Computed values

compound  symmetry  functional  position of the reflectivity dip [nm]  reflectivity at the dip [%]
Sr2Rh2Br  P63/mmc  r2SCAN+rVV10  400  36